Within HSE, orthorhombic BaMn2Ti2O7 [Imm2, No. 44] is found to have a computed direct band gap of 3.48 eV.